r²SCAN run on O4TeZn (space group P2_1/c) finished: density = 6.30 g/cm³, energy above competing phases = -23 meV/atom, cohesive energy = 3.77 eV/atom